Simulation summary

Calculations on FeCsO2 (Ima2) with r2SCAN+rVV10 yield a density of 5.08 g/cm³ and a cohesive energy of 4.69 eV/atom.
Calculations on Fe2TcSi (I4/mmm) with PBE yield a density of 8.23 g/cm³, an energy above competing phases of 175 meV/atom, a cohesive energy of 5.45 eV/atom and a states at Fermi level of 1.09 per eV per atom.